{"formula": "Li8V2O9", "sg": "P-1", "xc": "r2SCAN", "unit cell volume (19 atoms) [Å³]": 197.0}
{"formula": "Fe4Pt", "sg": "I4/m", "xc": "r2SCAN", "unit cell volume [Å³]": 126.1, "number of atoms in the cell": 10}